Computed values

- Ge₃₁Si₁₁Sb₁₀S₄₈ glass: r²SCAN+D3 (remark: a learned potential made the glass) calculated energy gap excluding band tails 1.750 eV